{"compound": "CrSb(PO₄)₂", "space_group": "P2₁/m", "method": "r²SCAN+U", "net magnetic moment [μB per formula unit]": 0.00}
{"compound": "MnGaIBr₄", "space_group": "P-1", "method": "r²SCAN+U+rVV10", "net magnetic moment [μB per formula unit]": 0.00}
{"compound": "MnSb₂Te₄", "space_group": "C2/m", "method": "r²SCAN+rVV10", "net magnetic moment [μB per formula unit]": 0.00}
{"compound": "MnNi₅", "space_group": "Cmmm", "method": "PBEsol+SOC", "net magnetic moment [μB per formula unit]": 6.11}
{"compound": "Zr₄Ti₅N₁₀", "space_group": "P-1", "method": "r2SCAN", "net magnetic moment [μB per formula unit]": 0.00}
{"compound": "Ge₃Si", "space_group": "P3m1", "method": "r2SCAN", "net magnetic moment [μB per formula unit]": 0.00}
{"compound": "LiGdF4", "space_group": "I41/a", "method": "LAK", "remark": "in its own antiferromagnetic order", "net magnetic moment [μB per formula unit]": 0.00}
{"compound": "K3Tb(PO4)2", "space_group": "P21/m", "method": "r2SCAN", "remark": "4f moments left out", "net magnetic moment [μB per formula unit]": 0.00}
{"compound": "TaCr2S6", "space_group": "P-31m", "method": "vdW-DF-cx", "remark": "another spin order may be lower", "net magnetic moment [μB per formula unit]": 5.02}
{"compound": "MnCo₅Ga₂", "space_group": "I4/mmm", "method": "LDA", "net magnetic moment [μB per formula unit]": 8.54}
{"compound": "Na₃MoF₆", "space_group": "P2₁/c", "method": "r²SCAN+U", "net magnetic moment [μB per formula unit]": 3.0}
{"compound": "Rb5Tl2In2I9", "space_group": "P-3m1", "method": "r2SCAN", "net magnetic moment [μB per formula unit]": 0.00}